We ran PBEsol on Ti4Ni4SnGeSi2 (Pm) and found that its cell volume V is 165.9 Å³ and its number of formula units Z is 1.

When orthorhombic ordered InP0.8Sb0.2 (Imm2) is calculated with GFN1-xTB (tight binding), the unit cell volume (20 atoms) is 556.5 Å³ and the volume per atom is 27.83 Å³.

When orthorhombic InGaP2 (Fdd2) is calculated with PBE, the cell volume V is 766.2 Å³ and the number of formula units Z is 8.

We ran r2SCAN on hexagonal MgScZn (P-62m) and found that its conventional cell volume (9 atoms) is 177.6 Å³.

We ran r2SCAN on monoclinic Cs2CaMg2Te4 (C2/m) and found that its volume of the unit cell is 694.8 Å³ and its number of formula units Z is 2.

When cubic MgCdGa4O8 (F-43m) is calculated with PBE+D3(BJ), the unit cell volume (56 atoms) is 631.5 Å³ and the volume per atom is 11.28 Å³.

When cubic lutetium dihydride is calculated with HSE06+D3, the cell volume is 121.6 Å³, the number of atoms in the cell is 12 and the volume per atom is 10.13 Å³.

When orthorhombic Zn4SSe2Te (Pmm2) is calculated with Stillinger-Weber (force field), the volume of the unit cell (8 atoms) is 188.8 Å³.

We ran r2SCAN on trigonal La2AgAuSn2 (P3m1) and found that its cell volume is 159.4 Å³, its number of formula units Z is 1 and its volume per atom is 26.56 Å³.

We ran PBEsol on tetragonal Ba3RhSbO7 (I4mm) and found that its unit cell volume is 359.1 Å³, its number of atoms in the cell is 24 and its volume per atom is 14.96 Å³.

When NbNi2Cu (P4/mmm) is calculated with r2SCAN, the volume of the unit cell is 50.69 Å³ and the number of formula units Z is 1.

We ran r2SCAN on orthorhombic lithium titanyl phosphate (Pnma) and found that its volume of the conventional unit cell is 341.1 Å³, its number of atoms in the cell is 32 and its volume per atom is 10.66 Å³.

When monoclinic LuInBr6 (C2) is calculated with r²SCAN+rVV10, the unit cell volume is 509.0 Å³, the number of formula units Z is 2 and the volume per atom is 31.81 Å³.

When rhombohedral Sr3Sb2O8 (R-3m) is calculated with r2SCAN, the volume of the unit cell (hexagonal axes) is 615.0 Å³, the number of formula units Z is 3 and the volume per atom is 15.77 Å³.

We ran r2SCAN on cubic TaRhIrCu (F-43m) and found that its volume of the conventional unit cell (16 atoms) is 229.4 Å³.

We ran MEAM (force field) on tetragonal Fe2CoNi4 (I4/mmm) and found that its unit cell volume (14 atoms) is 157.3 Å³.

When tetragonal ZrNb2Al (P4/mmm) is calculated with optB88-vdW, the unit cell volume (Z = 1) is 74.91 Å³.

We ran r²SCAN+rVV10 on Sr3Ca2As3 (P63/mcm) and found that its volume of the unit cell is 462.9 Å³ and its number of formula units Z is 2.

When Ru2AlSi (Fm-3m) is calculated with r2SCAN, the unit-cell volume is 202.1 Å³ and the number of atoms in the cell is 16.

When trigonal BeZn2S2Se (P3m1) is calculated with MACE-MPA-0 (machine-learned potential), the conventional cell volume (6 atoms) is 116.2 Å³ and the volume per atom is 19.36 Å³.

When orthorhombic BaLuYSn2Se (Pmmn) is calculated with LDA, the unit cell volume is 330.5 Å³ and the number of formula units Z is 2.

We ran MACE-MPA-0 (machine-learned potential) on MnZnTe2 (P-4m2) (remark: not the ground state) and found that its volume of the conventional unit cell is 125.0 Å³ and its number of atoms in the cell is 4.

We ran PBE on monoclinic Hf3ZrTi2N6 (Pm) and found that its volume of the unit cell (Z = 1) is 133.6 Å³.

We ran r2SCAN on tetragonal InAlP2 (I-42d) and found that its unit cell volume is 366.9 Å³ and its number of formula units Z is 4.